1. wurtzite AlSb, (0001) plane strained biaxially by +0.75%: r2SCAN (0001) out-of-plane strain -0.324 %
2. AgSnGaF$_6$ [P3], (0001) plane strained biaxially by +1.5%: r²SCAN+rVV10 (0001) out-of-plane strain -1.293 %
3. Mn$_2$Ga$_3$ [P-3m1], (0001) plane strained biaxially by -1.2%: PBEsol (0001) out-of-plane strain 0.398 %
4. Sn$_2$PtSe$_6$ [P-31m], (0001) plane strained biaxially by +0.75%: r²SCAN+rVV10 (0001) out-of-plane strain -0.811 %
5. W$_3$S$_2$Se$_2$Te$_2$ [P3m1], (0001) plane strained biaxially by -3%: r²SCAN+D3(BJ) (0001) out-of-plane strain 1.040 %
6. NaLuS$_2$ [R-3m], (0001) plane strained biaxially by -1.5%: r2SCAN (0001) out-of-plane strain 0.951 %
7. Co$_2$Ga$_2$Ge [P-3m1], (0001) plane strained biaxially by -2%: r2SCAN (0001) out-of-plane strain 1.431 %
8. CaAt$_2$ [P-3m1], (0001) plane strained biaxially by +2%: HSE06+D3 (0001) out-of-plane strain -1.784 %
9. YbHgSn [P63mc], -1% biaxial strain in the (0001) plane: r2SCAN (0001) out-of-plane strain 0.871 %